Formula; Symmetry; Case; Method; Remark; Result
Cu2O; Pn-3m; oxygen divacancy (VO–VO); HSE06; -; "binding energy (energy cost of separating the pair) for EF at the VBM 0.00 eV; binding energy (energy cost of separating the pair) for EF at midgap 0.00 eV; binding energy (energy cost of separating the pair) for EF at the CBM 0.14 eV; binding energy (energy cost of separating the pair) for neutral pair from neutral constituents 0.00 eV"
BN; F-43m; O on N's site next to a vacancy of N; HSE06; "O_N–v_N can rearrange into a lower defect; v_N can rearrange into a lower defect"; "binding energy (energy cost of separating the pair) for O_N (q = +1) + v_N (q = +1) ⇌ (O_N–v_N) (q = +2) -0.73 eV; binding energy (energy cost of separating the pair) for O_N (q = +1) + v_N (q = -1) ⇌ (O_N–v_N) (q = 0) 2.56 eV"
zinc-blende AlAs; F-43m; pair made of O substituting for As and a missing As atom (OAs–VAs); HSE06; "the host may rearrange around O_As–v_As(0); O_As–v_As can rearrange into a lower defect"; "binding energy (energy cost of separating the pair) for EF at midgap 0.82 eV; binding energy (energy cost of separating the pair) for neutral pair from neutral constituents 1.52 eV"
C; Fd-3m; pair made of substitutional Be and substitutional Sn (BeC–SnC); HSE06; -; "binding energy (energy cost of separating the pair) for EF at the VBM 6.06 eV; binding energy (energy cost of separating the pair) for EF at midgap 3.70 eV; binding energy (energy cost of separating the pair) for EF at the CBM -1.15 eV; binding energy (energy cost of separating the pair) for neutral pair from neutral constituents 5.70 eV"
wurtzite AlN; -; pair made of Ge substituting for Al and Hf substituting for Al (GeAl–HfAl); HSE06; -; "binding energy (energy cost of separating the pair) for Ge_Al (q = +1) + Hf_Al (q = +1) ⇌ (Ge_Al–Hf_Al) (q = +2) -0.56 eV; binding energy (energy cost of separating the pair) for Ge_Al (q = -1) + Hf_Al (q = +1) ⇌ (Ge_Al–Hf_Al) (q = 0) 1.15 eV; binding energy (energy cost of separating the pair) for Ge_Al (q = -1) + Hf_Al (q = 0) ⇌ (Ge_Al–Hf_Al) (q = -1) 1.37 eV; binding energy (energy cost of separating the pair) for Ge_Al (q = -1) + Hf_Al (q = -1) ⇌ (Ge_Al–Hf_Al) (q = -2) 1.46 eV"
zinc-blende ZnS; -; pair made of Al substituting for Zn and a missing Zn atom (AlZn–VZn); HSE06; the host may rearrange around Al_Zn–v_Zn(+1); binding energy (energy cost of separating the pair) for Al_Zn (q = +1) + v_Zn (q = 0) ⇌ (Al_Zn–v_Zn) (q = +1) 0.33 eV
monoclinic Ga2O3; -; pair made of C substituting for O and Mg substituting for Ga (CO–MgGa); PBE0; "C_O–Mg_Ga(+5) has rearranged away from the named sites; C_O–Mg_Ga(+5) may not be converged; the host may rearrange around C_O–Mg_Ga(+5); C_O(+5) may not be converged"; binding energy (energy cost of separating the pair) for C_O (q = +5) + Mg_Ga (q = 0) ⇌ (C_O–Mg_Ga) (q = +5) 3.94 eV
α-Al2O3; R-3c; F on O's site next to a vacancy of O; PBE0; F_O–v_O(-2) has rearranged away from the named sites; binding energy (energy cost of separating the pair) for F_O (q = -1) + v_O (q = -1) ⇌ (F_O–v_O) (q = -2) 1.29 eV
A-type La2O3; -; pair made of Sr substituting for La and Zr substituting for La (SrLa–ZrLa); PBE0; "the host may rearrange around Sr_La–Zr_La(-1); a level of Zr_La(0) may be missing"; binding energy (energy cost of separating the pair) for Sr_La (q = -1) + Zr_La (q = 0) ⇌ (Sr_La–Zr_La) (q = -1) 0.15 eV
4H-SiC; -; pair made of N substituting for C and a missing Si atom (NC–VSi); HSE06; "N_C–v_Si can rearrange into a lower defect; v_Si can rearrange into a lower defect"; "binding energy (energy cost of separating the pair) for EF at the VBM 0.48 eV; binding energy (energy cost of separating the pair) for EF at midgap 1.86 eV; binding energy (energy cost of separating the pair) for neutral pair from neutral constituents 3.59 eV"
zircon-type HfSiO4; -; pair made of F substituting for O and a missing Hf atom (FO–VHf); HSE06; "F_O–v_Hf(-5) has rearranged away from the named sites; the host may rearrange around F_O–v_Hf(-5); F_O–v_Hf(-5) may not be converged; the host may rearrange around F_O(-1); v_Hf(-4) may not be converged"; binding energy (energy cost of separating the pair) for EF at the CBM -0.45 eV
monoclinic HfO2; -; pair made of C substituting for O and a F interstitial defect (C_O–F_i); HSE06; "C_O–F_i can rearrange into a lower defect; F_i can rearrange into a lower defect"; "binding energy (energy cost of separating the pair) for C_O (q = +1) + F_i (q = -1) ⇌ (C_O–F_i) (q = 0) 1.84 eV; binding energy (energy cost of separating the pair) for C_O (q = -2) + F_i (q = -1) ⇌ (C_O–F_i) (q = -3) -0.17 eV"
HfZrO4; Pc; Ta on Hf's site next to a vacancy of Zr, an ordered alloy; r2SCAN; "Ta_Hf–v_Zr can rearrange into a lower defect; v_Zr can rearrange into a lower defect"; "binding energy (energy cost of separating the pair) for Ta_Hf (q = +1) + v_Zr (q = -2) ⇌ (Ta_Hf–v_Zr) (q = -1) 0.64 eV; binding energy (energy cost of separating the pair) for Ta_Hf (q = +1) + v_Zr (q = -4) ⇌ (Ta_Hf–v_Zr) (q = -3) 0.89 eV; binding energy (energy cost of separating the pair) for Ta_Hf (q = 0) + v_Zr (q = -4) ⇌ (Ta_Hf–v_Zr) (q = -4) 0.35 eV"
wurtzite GaN; P6_3mc; pair made of Be substituting for Ga and a missing N atom (BeGa–VN); HSE06; -; "binding energy (energy cost of separating the pair) for EF at the VBM 1.99 eV; binding energy (energy cost of separating the pair) for EF at midgap 1.25 eV; binding energy (energy cost of separating the pair) for EF at the CBM 1.14 eV; binding energy (energy cost of separating the pair) for neutral pair from neutral constituents 3.93 eV"
alpha-quartz SiO2; P3_221; pair made of S substituting for O and a missing Si atom (SO–VSi); r2SCAN; -; binding energy (energy cost of separating the pair) for S_O (q = 0) + v_Si (q = 0) ⇌ (S_O–v_Si) (q = 0) 6.76 eV
cubic GaAs; -; pair made of Cu substituting for Ga and a Ga-on-As antisite defect (CuGa–GaAs); HSE06; "Cu_Ga–Ga_As(+2) can rearrange into a lower defect; Cu_Ga–Ga_As can rearrange into a lower defect"; binding energy (energy cost of separating the pair) for EF at the VBM 2.27 eV
wurtzite ZnO; -; pair made of S substituting for O and S substituting for O (SO–SO); HSE06; the host may rearrange around S_O(+2); binding energy (energy cost of separating the pair) for S_O (q = 0) + S_O (q = +2) ⇌ (S_O–S_O) (q = +2) 0.90 eV
m-ZrO2; -; pair made of La substituting for Zr and Y substituting for Zr (LaZr–YZr); HSE06; -; "binding energy (energy cost of separating the pair) for La_Zr (q = 0) + Y_Zr (q = 0) ⇌ (La_Zr–Y_Zr) (q = 0) 0.83 eV; binding energy (energy cost of separating the pair) for La_Zr (q = -1) + Y_Zr (q = -1) ⇌ (La_Zr–Y_Zr) (q = -2) -0.13 eV"
InGaZnO4; P2/m; Mg on Zn's site next to W on In's site, an ordered alloy; PBE0; "Mg_Zn–W_In(+3) may not be converged; W_In(+3) may not be converged"; binding energy (energy cost of separating the pair) for Mg_Zn (q = 0) + W_In (q = +3) ⇌ (Mg_Zn–W_In) (q = +3) 0.04 eV
Si2N2O; Cmc2_1; pair made of C substituting for N and a H interstitial defect (C_N–H_i); HSE06; -; binding energy (energy cost of separating the pair) for C_N (q = -1) + H_i (q = +1) ⇌ (C_N–H_i) (q = 0) 2.80 eV
diamond cubic Si; Fd-3m; Sb on Si's site next to interstitial N; HSE06; -; "binding energy (energy cost of separating the pair) for EF at the VBM 0.00 eV; binding energy (energy cost of separating the pair) for EF at midgap 0.50 eV; binding energy (energy cost of separating the pair) for EF at the CBM 0.79 eV; binding energy (energy cost of separating the pair) for neutral pair from neutral constituents 1.07 eV"
β-Si3N4; -; pair made of Mg substituting for Si and an O interstitial defect (Mg_Si–O_i); HSE06; Mg_Si–O_i can rearrange into a lower defect; "binding energy (energy cost of separating the pair) for Mg_Si (q = -1) + O_i (q = 0) ⇌ (Mg_Si–O_i) (q = -1) 1.06 eV; binding energy (energy cost of separating the pair) for Mg_Si (q = -2) + O_i (q = 0) ⇌ (Mg_Si–O_i) (q = -2) 0.69 eV"
zinc-blende GaSb; F-43m; Zn on Ga's site next to interstitial H; HSE06; the host may rearrange around H_i(-1); binding energy (energy cost of separating the pair) for EF at the CBM 0.00 eV
C-type Sc2O3; -; pair made of Mg substituting for Sc and a missing O atom (MgSc–VO); HSE06; the host may rearrange around Mg_Sc(+1); binding energy (energy cost of separating the pair) for Fermi level at the host's own trapped hole's level 0.14 eV